Calculated properties

compound  space group  functional  remark  magnetic moment [μB/formula unit]
intermetallic Ba4HgBi2  I4/mcm, tetragonal  r2SCAN+rVV10  -  1.18
KPb2MgZnV3O12  I4_1/a, tetragonal  r2SCAN+U  -  0.00
HfAl2  I41/amd  r2SCAN  -  0.00
calcium gallium nitride (CaGaN)  P4/nmm, tetragonal  r2SCAN+rVV10  -  0.00
MnFe5Ni  I4mm  PBEsol  doubtful; another spin order may be lower  9.47
ScVO2Cl2  Pmm2, orthorhombic  r2SCAN+U+rVV10  -  0.00
Mn2FeWO6  P1  r2SCAN+U  -  0.00
UNi2P2  I4/mmm  rev-vdW-DF2  other calculations of this phase find no net moment  1.62
intermetallic Co2Ga3  P-3m1, trigonal  r2SCAN  the magnetic order is undecided  1.31
magnesium beryllium fluoride (MgBeF4)  C2/m, monoclinic  r2SCAN  -  0.00
ZrSi64  P-43m  r2SCAN  -  2.17
intermetallic VZn5Ag2  I4/mmm, tetragonal  HSE06  another spin order may be lower  1.52
BaNi2Sn2O7  I4/mmm  optPBE-vdW  not the ground state  3.94
intermetallic UPt2Al3  P6/mmm, hexagonal  HSE06  not the ground state  2.57
Cd2SbTe  P-6m2, hexagonal  r2SCAN+rVV10  -  0.00
intermetallic YPd6Sn  Fm-3m, cubic  LDA  -  0.00